Formula & Symmetry & Case & Method & Result \\
\hline
AgSiF6 & P-1 & - & DFT (r2SCAN) & rate of change of the band gap with pressure -34.6 meV/GPa; calculated volume deformation potential of the band gap aV 1.11 eV; calculated direct band gap deformation potential ∂Eg,dir/∂ln V 1.33 eV; logarithmic volume derivative of the magnetic moment 0.02; bulk modulus 32.0 GPa \\
C2H6Zn & P21/c & at 2 GPa & HSE06+BSE & binding energy E_bind of the lowest momentum-direct exciton 1.071 eV; photon energy of the first optically allowed exciton resonance 4.937 eV; refractive index at 589 nm including excitonic effects 1.971 \\
AgAlSe2 & P-4m2 & - & r²SCAN+rVV10 & bulk modulus B 63 GPa \\
A-type Pr2O3 & - & p-type carriers & hybrid DFT (HSE06) & S (600 K, doping 1e+18 cm⁻³) 835 μV K⁻¹; S (600 K, doping 1e+19 cm⁻³) 636 μV K⁻¹; S (600 K, doping 1e+20 cm⁻³) 441 μV K⁻¹; S (600 K, doping 1e+21 cm⁻³) 260 μV K⁻¹ \\